DFT results

crystal & space group & system & theory & remark & result \\
\hline
Hf3PtAu2Zn3 & P-62m & - & DFT-r2SCAN & - & DOS at EF 0.57 per eV per atom \\
Hf5Si3 on a Si(001) substrate & - & - & DFT-r2SCAN & - & γ_int 0.959 J/m^2 \\
NiAsSe & Pca21 & - & DFT-r2SCAN & - & R(450 nm) 53 %; R(550 nm) 49 %; R(633 nm) 50 %; R(650 nm) 50 % \\
TaN(100) [Fm-3m] with a Ti3AlC2(0001) [P63/mmc] overlayer & - & - & r2SCAN+rVV10 & - & ideal work of separation 3.79 J/m^2; shortest film–substrate distance 2.03 angstrom; contact potential 1.73 eV \\
TiTe2 & R-3m & - & r2SCAN+rVV10 & - & mean imaginary part of the interband dielectric function from 800 to 2500 nm 19 \\
Na4MnSn3S8 & R-3m & - & DFT-r2SCAN & - & mean Bader basin volume V_Bader of Na 9.3 Å³; mean Bader basin volume V_Bader of Mn 11.7 Å³; mean Bader basin volume V_Bader of Sn 16.5 Å³; mean Bader basin volume V_Bader of S 29.8 Å³ \\
Ti3InO & Cmcm & - & DFT-r2SCAN & the magnetic order is undecided & largest local moment 0.18 Bohr magnetons; saturation magnetisation μ_0M_s 0.00 T; absolute DOS spin polarization at EF 0.00 %; energy advantage of parallel spin alignment over the best alternative arrangement -1 meV per magnetic atom \\
V4MoSb4 & I4/m & - & DFT-r2SCAN & - & V–Sb nearest-neighbor distance 2.70 angstrom; V–Mo nearest-neighbor distance 2.77 angstrom \\
LaCoGeSi2 & I4mm & - & DFT-r2SCAN & - & L* 79; CIELAB red-green coordinate a* -1; CIELAB b* 3; C*ab 3 \\
CaAuAl4 & Cmcm & - & DFT-r2SCAN & - & Im ε_inter at ħω = 0.5 eV 59; Im ε_inter at ħω = 0.75 eV 52; Im ε_inter at ħω = 1 eV 34; Im ε_inter at ħω = 1.25 eV 30; Im ε_inter at ħω = 1.5 eV 27; Im ε_inter at ħω = 2 eV 29 \\
RbMnZrF7 & Cmcm & - & r2SCAN+U & - & mean Mn spin magnetic moment including the spin polarization it induces 5 Bohr magnetons \\
Ta2TiCo9 & P-3m1 & - & DFT (LDA) & - & density of states within about 0.4 eV of the Fermi energy 1.252 states/eV per atom \\
Sc3RhGa5 & Amm2 & - & DFT-r2SCAN & - & formation enthalpy -0.75 eV/atom \\
(10-11) LaGaTeO6 surface & P-31c & terminated by half a layer of La, with O beneath, from the bulk band edges & DFT-HSE06 & - & surface electron affinity χ 2.18 eV \\
Ba6SnNb4O18 & R-3m & (10-17) surface, ending in half a plane of O over Sn and, on the other side, ending in half a plane of O over NbO2, 2 O and Nb & DFT-r2SCAN & - & mean surface excess energy per unit area 1.00 J/m^2; filled surface-state position with respect to the VB maximum 0.34 eV; energy separation of unfilled surface states below the conduction-band bottom 0.14 eV; mean tensile surface stress τ (in-plane average) 0.8 N/m \\
NdAuIn & P-62m & - & DFT-r2SCAN & - & plasma frequency along the a axis 2.1 eV; c-axis plasma frequency 4.6 eV \\
GaN(110) [F-43m] with a Zr5Ge3(10-10) [P63/mcm] overlayer & - & - & r2SCAN+rVV10 & this method failed a lab check: work of separation & ideal work of separation 3.50 J/m^2 \\
Pd2Si on an AlN(0001) substrate & - & - & r2SCAN with HSE06 band edges & this method failed its lab check & electron barrier height 2.70 eV; hole barrier height 2.91 eV \\
MnCoIrGa & F-43m & - & DFT-r2SCAN & - & Fermi-level DOS projected onto Mn 3d orbitals (per eV per Mn atom) 0.29; Fermi-level DOS projected onto Co 3d orbitals (per eV per Co atom) 0.29; Fermi-level DOS projected onto Ir 5d orbitals (per eV per Ir atom) 0.28; Fermi-level DOS projected onto Ga 4s orbitals (per eV per Ga atom) 0.024; Fermi-level DOS projected onto Ga 4p orbitals (per eV per Ga atom) 0.16 \\
Mg6Sn2Si & Immm & - & HSE06 + spin-orbit coupling & - & σaa/τ at zero doping and T = 300 K 0.017 ×10¹⁸ per Ω m s; σaa/τ at zero doping and T = 600 K 0.75 ×10¹⁸ per Ω m s; σaa/τ at zero doping and T = 900 K 3.7 ×10¹⁸ per Ω m s; σb/τ (undoped, 300 K) 0.0089 ×10¹⁸ per Ω m s; σb/τ (undoped, 600 K) 0.51 ×10¹⁸ per Ω m s; σb/τ (undoped, 900 K) 2.7 ×10¹⁸ per Ω m s \\
K2Na3AuO4 & C2/m & neutral Na vacancy (V_Na) (site 1 of 2), supercell size: 30 atoms & DFT-HSE06 & - & calculated largest spacing between adjacent energy levels near the Fermi level 2.669 eV; calculated HOMO-LUMO energy gap ΔEHL 0.028 eV; M_tot per cell 1 Bohr magnetons; largest single-site spin moment (m_max) 0.169 Bohr magnetons \\
NaZn2AlSe3S & Cm & - & DFT-PBEsol & doubtful & hole effective mass (harmonic mean over directions) 0.408 m₀ \\
Zr6Os7Al16 & Fm-3m & - & DFT-r2SCAN & metallic, and in good metals electrons carry most of the heat & Pugh ratio (K/G) 2.19; vl 5.77 km/s; shear wave velocity 3.07 km/s; average sound speed v_avg 3.43 km/s; Debye temperature (ΘD) 405 K; κL,min 1.0 W/mK \\
LaPtAs & I41md & - & DFT-r2SCAN & - & principal component of the electric field gradient at the lanthanum site -1.98 ×10²¹ V/m²; La-site field-gradient asymmetry parameter 0.35; abs(CQ) for La 9.88 MHz; La NQR frequency ν_NQR (highest line) 2.09 MHz; principal component of the electric field gradient at the arsenic site -8.47 ×10²¹ V/m²; As-site field-gradient asymmetry parameter 0.31 \\